Formula  Symmetry  Method  Result
C2CdN2Se2  P21/c  rVV10  unit cell volume 287.1 Å³; number of formula units Z 2; volume per atom 20.51 Å³
tetragonal In$_4$GeSb$_2$Te  I$\bar{4}$2m, no. 121  optB88-vdW  unit cell volume 572.9 Å³; number of atoms in the cell 16
orthorhombic Nd$_2$Fe$_4$Al$_3$C$_3$  Cmcm, no. 63  DFT-PBE  unit cell volume (Z = 4) 664.3 Å³
tetragonal Mg$_4$CoIr$_3$Sn$_4$  I$\bar{4}$2m, no. 121  DFT-PBEsol  unit cell volume 453.8 Å³; number of formula units Z 2
monoclinic Ga$_2$AlAsTe$_3$  Cm, no. 8  r²SCAN+rVV10  unit cell volume (Z = 2) 397.6 Å³
alpha′-Ga$_2$S$_3$  Cc, no. 9  DFT-r2SCAN  unit cell volume 439.4 Å³; number of formula units Z 4; volume per atom 21.97 Å³
monoclinic Au$_3$BO$_4$  C2, no. 5  DFT-r2SCAN  unit cell volume (16 atoms) 225.1 Å³
orthorhombic AcTe$_3$  Cmcm, no. 63  r²SCAN+rVV10  unit cell volume 549.0 Å³; number of formula units Z 4
MnCu6Au2  C2/m  DFT-r2SCAN  unit cell volume (18 atoms) 238.9 Å³; volume per atom 13.27 Å³
CaZn2N2  P-3m1  DFT-r2SCAN  unit cell volume 61.25 Å³; number of formula units Z 1
cubic MgTaOsIr  F$\bar{4}$3m, no. 216  DFT-r2SCAN  unit cell volume 244.3 Å³; number of atoms in the cell 16
hexagonal CsNi$_3$In$_5$  P6/mmm, no. 191  r²SCAN+rVV10  unit cell volume 229.0 Å³; number of formula units Z 1; volume per atom 25.44 Å³
olivine-type Ca$_2$SnS$_4$  -  r²SCAN+rVV10  unit cell volume (28 atoms) 739.5 Å³
orthorhombic Nb$_6$Mo$_5$Mn  Immm, no. 71  DFT-r2SCAN  unit cell volume 391.4 Å³; number of atoms in the cell 24
rhombohedral TlAlSSe  R3m, no. 160  PET-OMAD-S (machine-learned potential)  unit cell volume (hexagonal axes, 12 atoms) 260.3 Å³
Ba4MgTe5  R-3m  PET-OMAD-S+D3(BJ) (machine-learned potential)  unit cell volume (hexagonal axes, Z = 3) 1094 Å³; volume per atom 36.47 Å³
orthorhombic ZnCd$_2$Te$_3$  Cmc2$_1$, no. 36  DFT-PBEsol  unit cell volume (24 atoms) 766.0 Å³
monoclinic TiMo$_4$Al  C2/m, no. 12  DFT-PBEsol  unit cell volume 183.1 Å³; number of formula units Z 2; volume per atom 15.26 Å³
Cd3MgZnSeTe4  C222  PET-OMat-S (machine-learned potential)  unit cell volume 1330 Å³; number of atoms in the cell 40
orthorhombic Zn$_7$S$_3$Se$_4$  Imm2, no. 44  MACE-MPA-0+D3(BJ) (machine-learned potential)  unit cell volume (Z = 2) 597.3 Å³
tetragonal W$_2$MoSi$_2$  P4/mbm, no. 127  DFT-PBEsol  unit cell volume 141.7 Å³; number of formula units Z 2
rhombohedral Ba$_2$Be$_2$O$_3$Te  R32, no. 155  DFT-HSE06  unit cell volume (hexagonal axes, Z = 3) 508.3 Å³; volume per atom 21.18 Å³
N2O  Pnma  r²SCAN+D4  unit cell volume (Z = 4) 182.7 Å³
monoclinic Li$_2$In$_2$GeS$_6$  Cc, no. 9  RPBE  unit cell volume 1105 Å³; number of atoms in the cell 44; volume per atom 25.11 Å³